| Compound | Space group | Case | Functional | Result |
|---|---|---|---|---|
| Ca2InSbO6 | P21/c | - | r²SCAN | entropy of lattice vibrations at 50 K 10 J/(mol K); entropy of lattice vibrations at 100 K 45 J/(mol K); entropy of lattice vibrations at 200 K 128 J/(mol K); entropy of lattice vibrations at 298 K 199 J/(mol K); entropy of lattice vibrations at 600 K 351 J/(mol K); entropy of lattice vibrations at 1000 K 473 J/(mol K) |
| ZnAgRu | P4/nmm | - | r²SCAN | E_hull 25 meV atom⁻¹; cohesive energy per atom 3.60 eV atom⁻¹; electronic density of states at the Fermi level N(E_F) 0.45 per eV per atom; band-structure Sommerfeld coefficient γ_band 3.21 mJ/(mol K²); calculated density 10.26 g/cm^3 |
| Co2Ni2In2BiSb | Pm | 1 + 1 superlattice | PBEsol+DMFT | electronic heat capacity coefficient 15.624 mJ/(mol K²) |
| Au2Rb6CsO | P1 | - | r²SCAN | E_hull 38 meV atom⁻¹; cohesive energy per atom 1.93 eV atom⁻¹; electronic density of states at the Fermi level N(E_F) 0.44 per eV per atom; band-structure Sommerfeld coefficient γ_band 10.5 mJ/(mol K²); calculated density 3.48 g/cm^3; formation energy with SOC -0.420 eV atom⁻¹ |